Calculated properties

According to DFT-r2SCAN, Zr4C3As in P63/mmc has a density ρ of 6.70 g/cm3, a ΔE vs. competing phases of 2 meV/atom, a cohesion energy of 7.14 eV per atom and a DOS at E_F of 0.23 per eV per atom.

At the DFT-r2SCAN level, Ni5Tl in Cmmm shows a density ρ of 11.21 g/cm3, a mean NN distance of 2.482 Å, a lattice parameter along the a axis of 3.685 Å, a b lattice parameter of 10.97 Å, a lattice constant c of 3.650 Å and an average distance from the Ni site to its 12 nearest neighbors of 2.582 Å.

According to r²SCAN+rVV10, a-Zr25.8Al13.9O36.2N24.1 (remark: a learned potential made the glass) has a density ρ of 4.837 g/cm3, an elastic modulus of 149.416 GPa, an average coordination number of the cations of 5.372, a mean nearest-neighbour bond distance of 2.067 Å and a formation energy of -2.662 eV per atom.

According to DFT-r2SCAN, Sr3LaAg4 in R-3m has a density ρ of 5.965 g/cm3, a mean NN distance of 3.281 Å, a lattice parameter along the a axis of 5.466 Å, a lattice constant c of 26.89 Å and an average distance from the Sr site to its 8 nearest neighbors of 3.371 Å.

According to r²SCAN+rVV10, amorphous arsenic-tellurium-selenium (5 at.% As, 58 at.% Te and 37 at.% Se) (remark: a learned potential made the glass) has a density ρ of 5.27 g/cm3.

According to DFT-r2SCAN, BaCo2NbN3 in P4/nmm has a density ρ of 6.56 g/cm3, a ΔE vs. competing phases of 189 meV/atom, a cohesion energy of 5.18 eV per atom and a DOS at E_F of 0.49 per eV per atom.

At the DFT-r2SCAN level, RbNbF6 in R-3 shows a density ρ of 3.75 g/cm3, a ΔE vs. competing phases of -53 meV/atom and a cohesion energy of 4.97 eV per atom.

At the DFT-r2SCAN level, Sr3CaRu2H12 in P-4m2 shows a density ρ of 4.08 g/cm3, a ΔE vs. competing phases of 7 meV/atom and a cohesion energy of 3.37 eV per atom.

At the DFT-r2SCAN level, Sc4IrIn3 in Im-3m shows a density ρ of 7.26 g/cm3, a ΔE vs. competing phases of 90 meV/atom and a DOS at E_F of 0.19 per eV per atom.

According to DFT-r2SCAN, Mo3GaC2 in P63/mmc (spin-restricted) has a density ρ of 8.69 g/cm3, a cohesion energy of 5.88 eV per atom and a DOS at E_F of 0.415 per eV per atom.

At the DFT-r2SCAN level, Sc4Os3Ru3Co2 in R-3m (1/1 superlattice) shows a density ρ of 10.33 g/cm3, a mean NN distance of 2.681 Å, a lattice parameter along the a axis of 5.139 Å, a lattice constant c of 24.70 Å, an average bond length from Ru to its 6 closest atoms of 2.555 Å and an average bond length from Os to its 6 closest atoms of 2.562 Å.

According to r²SCAN+rVV10, amorphous Zr65Si19La11Hf5 oxide (remark: a learned potential made the glass) has a density ρ of 5.214 g/cm3, an elastic modulus of 118.810 GPa, an average coordination number of the cations of 6.074, a mean nearest-neighbour bond distance of 2.116 Å and a formation energy of -3.553 eV per atom.

According to DFT-r2SCAN, SiC4N4H10 in C2/c has a density ρ of 1.59 g/cm3, a ΔE vs. competing phases of 161 meV/atom and a cohesion energy of 4.31 eV per atom.

At the DFT-r2SCAN level, pyrochlore Y2Cr2O7 shows a density ρ of 5.34 g/cm3, a cohesion energy of 6.16 eV per atom and a DOS at E_F of 0.329 per eV per atom.

According to DFT-r2SCAN, Hf4CoPd11 in C2/m has a density ρ of 12.94 g/cm3, a ΔE vs. competing phases of 39 meV/atom, a cohesion energy of 5.49 eV per atom and a DOS at E_F of 0.25 per eV per atom.

At the DFT-r2SCAN level, As in R-3m shows a density ρ of 4.37 g/cm3, a ΔE vs. competing phases of -3 meV/atom and a cohesion energy of 2.87 eV per atom. When As (metallic (trigonal), R-3m) is measured, the density is 5.75 g/cm³.

At the DFT-r2SCAN level, ZnSe shows a density ρ of 5.27 g/cm3, a ΔE vs. competing phases of -527 meV/atom and a cohesion energy of 2.85 eV per atom. Experiment gives it a density of 5.263 g/cm³ (stilleite, cubic, 298 K, X-ray cell volume) and a cohesive energy of 2.58 eV per atom (bulk 3D crystal).

At the DFT-r2SCAN level, BaPd in Pm-3m shows a density ρ of 6.98 g/cm3, a cohesion energy of 3.58 eV per atom and a DOS at E_F of 0.055 per eV per atom.

At the DFT-r2SCAN level, ZnSiO3 in R3c shows a density ρ of 5.612 g/cm3, a mean NN distance of 1.817 Å, a lattice parameter along the a axis of 4.845 Å, a lattice constant c of 12.36 Å and an average bond length from Si to its 6 closest atoms of 1.803 Å. In experiments on ZnSiO3 (ilmenite, R-3), the density is 5.253 g/cm³ (X-ray density, powder X-ray diffraction).

According to DFT-r2SCAN, ordered La3In0.75Ga0.25 in P4/mmm has a density ρ of 6.73 g/cm3.

At the DFT-r2SCAN level, La5Cd2Sn in I4/mcm shows a density ρ of 6.647 g/cm3, a mean NN distance of 3.270 Å, a lattice parameter along the a axis of 8.819 Å, a lattice constant c of 13.34 Å and an average distance from the Cd site to its 9 nearest neighbors of 3.343 Å.

According to DFT-r2SCAN, BaYb2O4 in Pnma has a density ρ of 8.67 g/cm3, a ΔE vs. competing phases of -9 meV/atom and a cohesion energy of 5.79 eV per atom.

At the DFT-r2SCAN level, NbAs in I41md shows a density ρ of 7.92 g/cm3, a ΔE vs. competing phases of -107 meV/atom, a cohesion energy of 5.44 eV per atom and a DOS at E_F of 0.06 per eV per atom. When it is measured, the density is 7.93 g/cm³ (tetragonal).

At the r²SCAN+U level, FeAlTiO5 in Cmc21 shows a density ρ of 4.05 g/cm3 and a ΔE vs. competing phases of 37 meV/atom.